Simulation summary

BaRa3F8 (space group Pm-3m) by GGA-PBEsol -> incompressibility 58 GPa